Calculated properties

| crystal | symmetry | theory | result |
|---|---|---|---|
| K2BaGeO4 | I-4 | WC | unit cell volume (Z = 2) 315.9 Å³; volume per atom 19.74 Å³ |
| In6Ga2Te3Se5 | Pm | LDA | unit cell volume (16 atoms) 469.5 Å³; volume per atom 29.35 Å³ |
| cubic Mn2CuH4 | Fd-3m, no. 227 | r²SCAN | unit cell volume 416.1 Å³; number of atoms in the cell 56 |
| cubic Pt7Ag | Fm-3m, no. 225 | GFN1-xTB (tight binding) | unit cell volume (Z = 4) 552.0 Å³ |
| GaB3Sb4 | Pmm2 | r²SCAN+SOC | unit cell volume (Z = 1) 163.6 Å³ |
| orthorhombic Ta2CuAl | Pmmm, no. 47 | PET-MAD-S 1.6 (machine-learned potential) | unit cell volume (4 atoms) 62.15 Å³ |
| SrCu2GaF8 | P-1 | r²SCAN | unit cell volume (12 atoms) 159.8 Å³; volume per atom 13.32 Å³ |
| WO3 | P4/nmm | r²SCAN+rVV10 | unit cell volume 110.9 Å³; number of atoms in the cell 8 |
| Ti3InC2 MAX phase | - | HSE06 | unit cell volume (Z = 2) 158.5 Å³ |
| orthorhombic KCO2H | Cmcm, no. 63 | r²SCAN | unit cell volume 273.8 Å³; number of atoms in the cell 20 |
| cubic Sr4Al6O13 | I-43m, no. 217 | r²SCAN | unit cell volume 744.7 Å³; number of atoms in the cell 46 |
| triclinic PdNiAuIn | P-1, no. 2 | PBEsol | unit cell volume 61.03 Å³; number of atoms in the cell 4 |